Simulation summary

With r2SCAN meta-GGA, we obtain for Ti3CoIr2Ga2Al (Amm2) a volume of the conventional unit cell (Z = 2) of 261.4 Å³.
With r2SCAN meta-GGA, we obtain for Mg6Ga5 (C2/m) a volume of the conventional unit cell (22 atoms) of 442.6 Å³.
With MACE-MPA-0 (machine-learned potential), we obtain for ordered Ga0.5Al0.5P0.75Sb0.25 (R3m) a volume of the conventional unit cell (hexagonal axes, 24 atoms) of 546.8 Å³.
Calculations on MgIr2Al3 (P4/mmm) with DFT (PBEsol) yield a volume of the conventional unit cell (6 atoms) of 92.39 Å³.
Calculations on Y3ScIn4Al4N12 (P3m1) with DFT (PBEsol) yield a volume of the conventional unit cell (Z = 1) of 275.8 Å³.
With r2SCAN meta-GGA, we obtain for BaNiSi3 (I4mm) a volume of the conventional unit cell (Z = 2) of 185.0 Å³ and a volume per atom of 18.50 Å³.
With PET-OMAD-S (machine-learned potential), we obtain for ordered InAs0.8Sb0.2 (Imm2) a volume of the conventional unit cell of 588.8 Å³ and a number of atoms in the cell of 20.
Calculations on Cr3Co7Ga6 (P-4m2) with r2SCAN meta-GGA yield a volume of the conventional unit cell of 189.6 Å³ and a number of atoms in the cell of 16.